Calculated properties

We ran r²SCAN on Pt2Te3 (R-3m, no. 166) and found that its electron phonon coupling lambda is 0.26, its three lowest branches share of lambda is 26 %, its superconducting temperature is 0.00 K, its superconducting temperature anisotropic is 0.00 K, its Sommerfeld coefficient with phonon enhancement is 4.1 mJ/(K² mol of formula units) and its states of both spins at Fermi level is 0.27 per eV per atom. When WGe2 (I4/mmm) is calculated with PBEsol with spin–orbit coupling, the electron phonon coupling lambda is 0.40, the three lowest branches share of lambda is 63 %, the superconducting temperature is 0.30 K, the superconducting temperature anisotropic is 0.37 K, the superconducting temperature by McMillan's formula is 0.33 K and the superconducting temperature by Allen and Dynes formula is 0.34 K. When Au2MgPd (P4/mmm, no. 123) is calculated with PBEsol with spin–orbit coupling, the electron phonon coupling lambda is 0.13, the three lowest branches share of lambda is 49 %, the superconducting temperature is 0.00 K, the superconducting temperature anisotropic is 0.00 K, the Sommerfeld coefficient with phonon enhancement is 2.1 mJ/(K² mol of formula units) and the states of both spins at Fermi level is 0.20 per eV per atom. We ran r²SCAN on In2LaPd4Sr (P-6m2, no. 187) and found that its electron phonon coupling lambda is 0.34, its three lowest branches share of lambda is 33 %, its superconducting temperature is 0.00 K, its superconducting temperature anisotropic is 0.00 K, its Sommerfeld coefficient with phonon enhancement is 11 mJ/(K² mol of formula units) and its states of both spins at Fermi level is 0.45 per eV per atom. We ran PBEsol with spin–orbit coupling on C2TaZr (R-3m, no. 166) and found that its electron phonon coupling lambda is 0.52, its three lowest branches share of lambda is 39 %, its superconducting temperature is 2.7 K, its superconducting temperature anisotropic is 2.8 K, its superconducting temperature by McMillan's formula is 3.3 K and its superconducting temperature by Allen and Dynes formula is 3.4 K. We ran r²SCAN on SrGa4 (I4/mmm) and found that its electron phonon coupling lambda is 0.34, its three lowest branches share of lambda is 38 %, its superconducting temperature is 0.00 K, its superconducting temperature anisotropic is 0.00 K, its Sommerfeld coefficient with phonon enhancement is 2.7 mJ/(K² mol of formula units) and its states of both spins at Fermi level is 0.17 per eV per atom. When Al2Ga2La (I4/mmm, no. 139) is calculated with r²SCAN, the electron phonon coupling lambda is 0.50, the three lowest branches share of lambda is 32 %, the superconducting temperature is 1.1 K, the superconducting temperature anisotropic is 1.1 K, the superconducting temperature by McMillan's formula is 1.3 K and the superconducting temperature by Allen and Dynes formula is 1.3 K. When Fe5Pt3 (Cmmm, no. 65) is calculated with GGA-PBEsol, the electron phonon coupling lambda (carriers by spin, minority) is 0.99 and the transport electron phonon coupling (carriers by spin, minority) is 0.98. When B4HfTi (P6/mmm, no. 191) is calculated with PBEsol with spin–orbit coupling, the electron phonon coupling lambda is 0.11, the three lowest branches share of lambda is 23 %, the superconducting temperature is 0.00 K, the superconducting temperature anisotropic is 0.00 K, the Sommerfeld coefficient with phonon enhancement is 1.8 mJ/(K² mol of formula units) and the states of both spins at Fermi level is 0.12 per eV per atom. We ran r²SCAN on Sr2Au3ZnGe4 (P-4m2) and found that its electron phonon coupling lambda is 0.61, its three lowest branches share of lambda is 26 %, its superconducting temperature is 1.4 K, its superconducting temperature anisotropic is 1.5 K, its superconducting temperature by McMillan's formula is 1.7 K and its superconducting temperature by Allen and Dynes formula is 1.8 K. We ran r²SCAN on AsLa8S4Se3 (R-3m, no. 166) and found that its electron phonon coupling lambda is 0.32, its three lowest branches share of lambda is 5 %, its superconducting temperature is 0.00 K, its superconducting temperature anisotropic is 0.00 K, its Sommerfeld coefficient with phonon enhancement is 23 mJ/(K² mol of formula units) and its states of both spins at Fermi level is 0.47 per eV per atom. When B2GdOs2 (Fddd, no. 70) is calculated with GGA-PBEsol, the electron phonon coupling lambda (carriers by spin, minority) is 0.37 and the transport electron phonon coupling (carriers by spin, minority) is 0.38.